Calculated properties

Q: What does r2SCAN meta-GGA give for the 99Ru Mössbauer spectrum of Ta3FeRu2 in Cmmm?
A: The mean isomer shift against Ru metal is 0.05 mm/s.